{"formula": "Sm3CuGeS7", "sg": "P6_3, #173", "xc": "r²SCANh", "remark": "4f moments left out", "total magnetic moment per formula unit [μB]": 0.00}
{"formula": "Fe3CuAl4", "sg": "P4/mmm, #123", "xc": "r2SCAN", "total magnetic moment per formula unit [μB]": 0.00}
{"formula": "Mg4P10Te", "sg": "F-43m, #216", "xc": "r2SCAN", "total magnetic moment per formula unit [μB]": 0.00}
{"formula": "ZrMo3N", "sg": "P4/mmm, #123", "xc": "r2SCAN", "total magnetic moment per formula unit [μB]": 0.00}
{"formula": "Cs2KMoF6", "sg": "Fm-3m, #225", "xc": "r²SCAN+U", "remark": "the magnetic order is undecided", "total magnetic moment per formula unit [μB]": 3.0}
{"formula": "Sc5CoAg4", "sg": "P4/mmm, #123", "xc": "LDA", "total magnetic moment per formula unit [μB]": 0.00}
{"formula": "VFeSi", "sg": "Pnma, #62", "xc": "r2SCAN", "total magnetic moment per formula unit [μB]": 0.00}
{"formula": "niobium(V) bromide (NbBr5)", "sg": "P-1, #2", "xc": "r²SCAN+D4", "total magnetic moment per formula unit [μB]": 0.00}
{"formula": "BaGdMo2O6", "sg": "P2_1, #4", "xc": "r²SCAN+U", "total magnetic moment per formula unit [μB]": 6.0}
{"formula": "Rb2MgO2", "sg": "P4_2/mbc, #135", "xc": "HSE06", "total magnetic moment per formula unit [μB]": 0.00}
{"formula": "nickel rhodite (NiRh2O4)", "sg": "Fd-3m, #227", "xc": "PBEsol", "remark": "not the ground state", "total magnetic moment per formula unit [μB]": 0.00}
{"formula": "NaBa4Sb3O12", "sg": "Im-3m, #229", "xc": "HSE06", "total magnetic moment per formula unit [μB]": 0.00}
{"formula": "Ba2MoN2", "sg": "I4/mmm, #139", "xc": "r2SCAN", "total magnetic moment per formula unit [μB]": 0.00}
{"formula": "copper(II) metavanadate (CuV2O6)", "sg": "Pm, #6", "xc": "r²SCAN+U", "total magnetic moment per formula unit [μB]": 0.00}
{"formula": "BaPt2Si2", "sg": "P4/nmm, #129", "xc": "PBE", "total magnetic moment per formula unit [μB]": 0.00}
{"formula": "BaMn2P2", "sg": "I4/mmm, #139", "xc": "r2SCAN", "remark": "other calculations of this phase find no net moment", "total magnetic moment per formula unit [μB]": 3.39}
{"formula": "Sr2RuTaO6", "sg": "P4/mmm, #123", "xc": "PBE", "total magnetic moment per formula unit [μB]": 0.79}
{"formula": "calcium acetylide (CaC2)", "sg": "I4/mmm, #139", "xc": "r2SCAN", "total magnetic moment per formula unit [μB]": 0.00}
{"formula": "SrY2Ag", "sg": "P4mm, #99", "xc": "r2SCAN", "total magnetic moment per formula unit [μB]": 1.73}
{"formula": "LaMn2Ga2C", "sg": "P4/mmm, #123", "xc": "PBEsol", "remark": "another spin order may be lower", "total magnetic moment per formula unit [μB]": 1.40}
{"formula": "La2VTe4", "sg": "P2_1/m, #11", "xc": "r²SCAN+rVV10", "remark": "the magnetic order is undecided", "total magnetic moment per formula unit [μB]": 0.00}
{"formula": "alpha′-CoFe", "xc": "r2SCAN", "total magnetic moment per formula unit [μB]": 4.77}
{"formula": "Pb27CrSn8Te36", "sg": "Amm2, #38", "xc": "r²SCAN+rVV10", "remark": "the magnetic order is undecided", "total magnetic moment per formula unit [μB]": 4.00}
{"formula": "Fe3Pt", "sg": "P63/mmc", "xc": "r2SCAN", "total magnetic moment per formula unit [μB]": 9.45}